crystal, space group, theory, result
Ta3VMo2, P4/mmm, r2SCAN meta-GGA, absolute value of the nuclear quadrupole coupling constant of molybdenum 0.176 MHz; highest Mo NQR frequency 0.053 MHz
Ni2AsTe2, P63/mmc, r²SCAN+rVV10, absolute value of the nuclear quadrupole coupling constant of arsenic 89.7 MHz; highest As NQR frequency 44.8 MHz; electric field gradient Vzz at Te -6.89 ×10²¹ V/m²; Te-site field-gradient asymmetry parameter 0.00
Ca2PdGa, R3m, r²SCAN+rVV10, absolute value of the nuclear quadrupole coupling constant of gallium 44.8 MHz; highest Ga NQR frequency 22.4 MHz
V4CrGa4, I4/mmm, r2SCAN meta-GGA, absolute value of the nuclear quadrupole coupling constant of chromium 10.8 MHz; highest Cr NQR frequency 5.40 MHz; electric field gradient Vzz at Ga -4.63 ×10²¹ V/m²; Ga-site field-gradient asymmetry parameter 0.72; absolute value of the nuclear quadrupole coupling constant of gallium 19.2 MHz; highest Ga NQR frequency 10.4 MHz
CaNiRu, Imma, r2SCAN meta-GGA, absolute value of the nuclear quadrupole coupling constant of nickel 16.6 MHz; highest Ni NQR frequency 8.95 MHz; electric field gradient Vzz at Ru 10.6 ×10²¹ V/m²; Ru-site field-gradient asymmetry parameter 0.16; absolute value of the nuclear quadrupole coupling constant of ruthenium 117 MHz; highest Ru NQR frequency 35.0 MHz
RbCaPuBr6, P-31c, r²SCAN+U, absolute value of the nuclear quadrupole coupling constant of calcium 0.120 MHz; highest Ca NQR frequency 0.024 MHz; electric field gradient Vzz at Br -7.97 ×10²¹ V/m²; Br-site field-gradient asymmetry parameter 0.75; absolute value of the nuclear quadrupole coupling constant of bromine 59.5 MHz; highest Br NQR frequency 32.4 MHz
K2TaTe3O12, R-3m, r2SCAN meta-GGA, absolute value of the nuclear quadrupole coupling constant of tantalum 512 MHz; highest Ta NQR frequency 110 MHz; electric field gradient Vzz at Te -9.10 ×10²¹ V/m²; Te-site field-gradient asymmetry parameter 0.50
C7H15NO10Zn, P-1, r²SCAN+rVV10, absolute value of the nuclear quadrupole coupling constant of zinc 6.28 MHz; highest Zn NQR frequency 1.74 MHz
Ca3MnSc3Se8, R-3m, r2SCAN meta-GGA, absolute value of the nuclear quadrupole coupling constant of manganese 2.47 MHz; highest Mn NQR frequency 0.740 MHz; electric field gradient Vzz at Sc 1.20 ×10²¹ V/m²; Sc-site field-gradient asymmetry parameter 0.07; absolute value of the nuclear quadrupole coupling constant of scandium 6.38 MHz; highest Sc NQR frequency 1.37 MHz
GdNi2SiH, Cmcm, r2SCAN meta-GGA, absolute value of the nuclear quadrupole coupling constant of nickel 4.69 MHz; highest Ni NQR frequency 2.46 MHz; electric field gradient Vzz at Si -1.02 ×10²¹ V/m²; Si-site field-gradient asymmetry parameter 0.95; electric field gradient Vzz at H 0.49 ×10²¹ V/m²; H-site field-gradient asymmetry parameter 0.09
BiTaO4 (bismuth tantalate), Cm, r2SCAN meta-GGA, absolute value of the nuclear quadrupole coupling constant of tantalum 1119 MHz; highest Ta NQR frequency 238 MHz
CsRbB2Cl8, P-3, r²SCAN+rVV10, absolute value of the nuclear quadrupole coupling constant of rubidium 2.30 MHz; highest Rb NQR frequency 1.15 MHz; electric field gradient Vzz at B -0.086 ×10²¹ V/m²; B-site field-gradient asymmetry parameter 0.00; absolute value of the nuclear quadrupole coupling constant of boron 0.084 MHz; highest B NQR frequency 0.042 MHz